r2SCAN+rVV10 run on K2Ga6Se7 (P-6, no. 174) finished: total spin moment = 0.00 μB/formula unit
DFT (r2SCAN) run on VCrFe4 (F-43m, no. 216) (remark: doubtful; another spin order may be lower) finished: total moment μ_tot = 11.20 μB per formula unit
r2SCAN+rVV10 run on La6C2N (C2/m) finished: net moment per formula unit = 0.71 μB
r2SCANh run on CaMg40Zn7N32 (Imm2, no. 44) finished: net magnetic moment = 0.00 μB/formula unit
DFT (r2SCAN) run on Fe6InGaB (P-6, no. 174) (remark: another spin order may be lower) finished: total magnetic moment = 15.24 μB per formula unit
DFT (r2SCAN) run on NbNi6Zn (P4/mmm, no. 123) finished: magnetic moment = 0.51 μB/formula unit
DFT-LDA run on TiNiSb (F-43m, no. 216) finished: total magnetic moment per formula unit = 0.00 μ_B
LDA+U run on BaSrLa2CoTe2O12 (R3, no. 146) (remark: another spin order may be lower) finished: net moment = 3.00 μB/formula unit
r2SCAN+U+rVV10 run on C4H6FeO6 (P212121, no. 19) finished: total spin moment = 0.00 μB/formula unit
DFT (r2SCAN) run on Li4ZnGa2 (R3m) finished: magnetic moment = 0.00 μB per formula unit
r2SCAN+rVV10 run on Ge2TeSe (R-3m) finished: total spin moment per formula unit = 0.00 μB
DFT (r2SCAN) run on Pd2Sb (Cmc21) finished: total spin moment per formula unit = 0.00 μB
TASK run on NaTlMnH6 (F-43m) (remark: not the ground state) finished: net moment per formula unit = 3.00 μB
DFT (r2SCAN) run on Bi3ScO6 (R-3, no. 148) finished: total magnetic moment = 0.00 μB per formula unit
r2SCAN+rVV10 run on LiBiMgCl6 (R3, no. 146) finished: total spin moment = 0.00 μB/formula unit
r2SCAN+rVV10 run on Ga4Sb3As (I-42m, no. 121) finished: magnetic moment per formula unit = 0.00 μB
r2SCAN+rVV10 run on CdAlSbTe (Pmn21, no. 31) finished: total spin moment = 0.00 μB per formula unit
r2SCAN+rVV10 run on LaCo2As3 (P21) (remark: the magnetic order is undecided) finished: magnetic moment per formula unit = 0.7 μB
hybrid DFT (HSE06) run on Pd3CdTl2 (P6/mmm, no. 191) finished: total magnetic moment per formula unit = 0.00 μ_B
r2SCAN+D3(BJ)-ATM run on VSnS4 (P2/m, no. 10) (remark: another spin order may be lower) finished: magnetic moment per formula unit = 1.00 μB
vdW-DF-cx run on Zr3N2 (R-3c, no. 167) finished: magnetic moment = 0.00 μB per formula unit
DFT (r2SCAN) run on V5Mn4Ga (P4/mmm) finished: net magnetic moment = 0.00 μB/formula unit
DFT (r2SCAN) run on Sc5ZrNi4 (P4/mmm) finished: net magnetic moment = 0.00 μB per formula unit
DFT (r2SCAN) run on NaCu2P (P4/nmm, no. 129) finished: total magnetic moment = 0.00 μB per formula unit
r2SCAN+U run on Tl2VF5 (P4/mmm, no. 123) finished: net magnetic moment = 0.00 μB per formula unit
DFT (r2SCAN) run on Lu2SnC (P63/mmc, no. 194) finished: magnetic moment per formula unit = 0.00 μB
DFT (r2SCAN) run on Cu6CrMn2F18 (P-3m1, no. 164) (remark: another spin order may be lower) finished: net moment = 7.99 μB/formula unit
WC run on MnNi3Ga2 (P-3m1) (remark: other calculations of this phase find no net moment) finished: magnetic moment = 3.98 μB/formula unit
DFT (r2SCAN) run on Cs2Li3GaO4 (Ibam, no. 72) finished: magnetic moment = 0.00 μB per formula unit
DFT (r2SCAN) run on NiAs-type NiPb finished: total spin moment = 0.00 μB per formula unit
DFT (r2SCAN) run on spurrite (Ca5Si2O8(CO3)) finished: net magnetic moment = 0.00 μB per formula unit
r2SCAN+rVV10 run on VGa3 (I4/mmm, no. 139) finished: total magnetic moment = 0.00 μB/formula unit